DFT results

At the HSE level, Al on Si's site next to Se on Si's site in diamond cubic Si (space group Fd-3m) shows a binding energy E<sub>b</sub> (p-type limit, E<sub>F</sub> = E<sub>v</sub>, positive if bound) of 1.50 eV, a binding energy E<sub>b</sub> (E<sub>F</sub> = E<sub>v</sub> + E<sub>g</sub>/2, positive if bound) of 1.46 eV, a binding energy E<sub>b</sub> (n-type limit, E<sub>F</sub> = E<sub>c</sub>, positive if bound) of 0.87 eV and a binding energy E<sub>b</sub> (neutral defects, positive if bound) of 2.01 eV. According to HSE, the F-B pair (F<sub>O</sub>–B<sub>Be</sub>) in wurtzite beryllium monoxide (remark: B_Be–F_O(-3) can rearrange into a lower defect; B_Be–F_O can rearrange into a lower defect) has a binding energy E<sub>b</sub> ((B<sub>Be</sub>-F<sub>O</sub>)′′′ formed from B<sub>Be</sub>′′ + F<sub>O</sub>′, positive if bound) of 2.76 eV. At the HSE level, the vacancy-F pair (Vac<sub>In</sub>–F<sub>O</sub>) in bixbyite diindium trioxide (space group Ia-3) shows a binding energy E<sub>b</sub> (n-type limit, E<sub>F</sub> = E<sub>c</sub>, positive if bound) of 1.68 eV and a binding energy E<sub>b</sub> (neutral defects, positive if bound) of 1.57 eV. According to HSE, Lu on Hf's site next to S on O's site in monoclinic HfO2 (space group P21/c) (remark: a level of Lu_Hf–S_O may be missing) has a binding energy E<sub>b</sub> ((Lu<sub>Hf</sub>-S<sub>O</sub>)<sup>•••</sup> formed from Lu<sub>Hf</sub>′ + S<sub>O</sub><sup>••••</sup>, positive if bound) of 1.24 eV, a binding energy E<sub>b</sub> ((Lu<sub>Hf</sub>-S<sub>O</sub>)<sup>•</sup> formed from Lu<sub>Hf</sub>′ + S<sub>O</sub><sup>••</sup>, positive if bound) of 0.76 eV and a binding energy E<sub>b</sub> ((Lu<sub>Hf</sub>-S<sub>O</sub>)′ formed from Lu<sub>Hf</sub>′ + S<sub>O</sub><sup>×</sup>, positive if bound) of 0.19 eV.